Calculated properties

DFT (r2SCAN) run on CrNiSi (Pnma), parallel spins finished: total magnetic moment per atom = 1.15 μB/atom
DFT (r2SCAN) run on Cu2Ag3Au8 (P2/m) finished: Cu 3d partial density of states at the Fermi level per eV per Cu atom = 0.10, Ag 4d partial density of states at the Fermi level per eV per Ag atom = 0.045, Au 5d partial density of states at the Fermi level per eV per Au atom = 0.070
r2SCAN+rVV10 run on PrRbS₂ (R3̄m), T = 300 K finished: lattice thermal conductivity κL = 3.7 W/m·K, lattice contribution to thermal conductivity in the isotopically pure limit = 3.7 W/m·K, phonon thermal conductivity κph in grains of size 100 nm = 2.7 W/m·K, thermal diffusivity of the lattice = 2.8 mm²/s, heat capacity at constant volume (Cv) = 1.33 MJ/(m³ K), mode-heat-capacity-weighted average anharmonic linewidth as a percentage of frequency = 1.9
DFT (r2SCAN) run on AsGaRh₄ (Pmc2₁) finished: color coordinate L* = 81, a* (CIELAB colour) = 1, CIELAB b* (+ yellow, − blue) = 3, chroma (C*ab) = 3
r2SCAN+rVV10 run on Si₀.₈₆Ti₀.₁₄Ox glass (remark: a learned potential made the glass; the cells have voids; this method failed its lab check; its conductivities tend to be low) finished: thermal conductivity (Allen-Feldman, 100 K) = 0.469 W/m·K, thermal conductivity (Allen-Feldman, 150 K) = 0.640 W/m·K, thermal conductivity (Allen-Feldman, 200 K) = 0.757 W/m·K, thermal conductivity (Allen-Feldman, 250 K) = 0.842 W/m·K, thermal conductivity (Allen-Feldman, 400 K) = 0.995 W/m·K, thermal conductivity (Allen-Feldman, 500 K) = 1.05 W/m·K
DFT (r2SCAN) run on CaHfO₆W (P3̄1c), T = 300 K finished: a-axis lattice thermal conductivity of a single 100 nm grain = 3.9 W/m·K, lattice thermal conductivity along the b axis within a single 100 nm grain = 3.9 W/m·K, phonon thermal conductivity in the c direction inside one 100 nm grain = 1.8 W/m·K
DFT (r2SCAN) run on R-phase NiTi (P3̄), shear strain of +2.25% between the [0001] and [11̄00] directions finished: nearest-neighbor distance averaged over all atoms = 2.463 Å, distance from titanium to the closest atom in its first coordination shell = 2.388 Å, d_max from Ti to its first coordination shell = 3.247 Å
DFT (r2SCAN) run on Hf₂RhZn (P4/mmm) finished: electric field gradient (EFG) Vzz at hafnium nuclei = -16.7 ×10²¹ V/m², electric field gradient asymmetry η at the hafnium nucleus = 0.63, Hf quadrupolar coupling constant CQ (absolute value) = 1360 MHz, Hf NQR frequency ν_NQR (highest line) = 279 MHz, electric field gradient (EFG) Vzz at rhodium nuclei = 4.60 ×10²¹ V/m², electric field gradient asymmetry η at the rhodium nucleus = 0.00
DFT (r2SCAN) run on Pd₄Pt₅Rh (P4/mmm) finished: Curie point Tc = 292 K, TMF = 621 K, Curie–Weiss temperature = 479 K, bandwidth of spin-wave excitations = 836 meV
hybrid DFT (HSE06) run on Zr₀.₆₂₅Hf₀.₃₇₅O₂ (P2₁/c), random solid solution finished: separation between the VBM and the conduction-band edge close to wave vector (0.45, 0, 0.14) = 5.32 eV
DFT (r2SCAN) run on Al₃Mn₂ (P1̄) finished: elastic constant C45 = 22.8 GPa, elastic constant C46 = -2.8 GPa, elastic constant C56 = 2.8 GPa
DFT (r2SCAN) run on SrCaPd10 (Pmmm) finished: electric field gradient (EFG) Vzz at strontium nuclei = 4.83 ×10²¹ V/m², electric field gradient asymmetry η at the strontium nucleus = 0.02, Sr quadrupolar coupling constant CQ (absolute value) = 35.6 MHz, Sr NQR frequency ν_NQR (highest line) = 5.94 MHz, electric field gradient (EFG) Vzz at calcium nuclei = 2.65 ×10²¹ V/m², electric field gradient asymmetry η at the calcium nucleus = 0.03
r2SCAN+rVV10 run on Ba4Ga2Te2S5 (P4/mbm), at 600 K finished: third-order anharmonic force in classically sampled thermal configurations as a percent of the harmonic force = 27, % of heat-carrying phonon scattering from 4ph processes = 10, wave-like tunneling share of κL in percent = 16
HSE06 + spin-orbit coupling run on Be₂O₇Rb₂Si₂ (Pnn2), n-type carriers finished: S at carrier concentration 1e+18 cm⁻³ and T = 900 K = -545 μV/K, S at carrier concentration 1e+19 cm⁻³ and T = 900 K = -348 μV/K, S at carrier concentration 1e+20 cm⁻³ and T = 900 K = -165 μV/K
r2SCAN+rVV10 run on Cu₂O₄S (Fddd) finished: closest S–O contact distance = 1.48 Å, closest Cu–O contact distance = 1.90 Å
r2SCAN+rVV10 run on Au₂BiSb (R3̄m) finished: bare plasma frequency ωpl = 8.60 eV, root-mean-square Fermi velocity = 12.0 ×10⁵ m/s, ρλ = 8.38 ×10⁻¹⁶ Ω m², smallest intraband plasma frequency = 8.23 eV, maximum plasma energy ħω_p = 8.78 eV, ρλ product along the best axis = 8.18 ×10⁻¹⁶ Ω m²
DFT-PBEsol run on Ag₂GeMgS₄ (I4̄) finished: frequency of the lowest Γ-point optical mode (negative values denote imaginary frequencies) = 30.47 cm-1
DFT (r2SCAN) run on (001) In₂IrSr surface (Cmcm) finished: specific surface energy = 0.93 J m-2
r2SCAN and r2SCAN+rVV10 run on Ba₆HORb₂Sb₅ (I4/mcm) finished: ωLO,max = 988 cm-1
DFT (r2SCAN) run on Al₂Ga₂La (I4/mmm) finished: maximum ρλ over the transport axes = 15.8 ×10⁻¹⁶ Ω m²
r2SCAN with HSE06 band edges run on AgCuGeHgS₄ (I4̄), Ag_{Hg}, at the chemical potential limit most favorable to the defect finished: ΔHf (EF = E_VBM + Eg/2) = 0.38 eV
DFT (r2SCAN) run on Bi₁₂GeO₂₀ (I23), T = 300 K finished: lattice thermal conductivity κL = 0.96 W/m·K, lattice contribution to thermal conductivity in the isotopically pure limit = 0.96 W/m·K, phonon thermal conductivity κph in grains of size 100 nm = 0.89 W/m·K, thermal diffusivity of the lattice = 0.44 mm²/s, heat capacity at constant volume (Cv) = 2.16 MJ/(m³ K), mode-heat-capacity-weighted average anharmonic linewidth as a percentage of frequency = 5.8
DFT (r2SCAN) run on (101) ordered Sr₀.₅Ca₀.₅O surface (I4₁/amd), top layer SrO, then CaO finished: specific surface energy = 0.97 J m-2
DFT (r2SCAN) run on Al1.75Y0.25O3 (R-3c), random alloy finished: mixing energy = 97.4 meV atom⁻¹, mixing enthalpy interaction parameter = 2.226 eV per shared site, calculated density = 4.27 g cm⁻³, relative excess volume V^E/V_Vegard = 0.0 %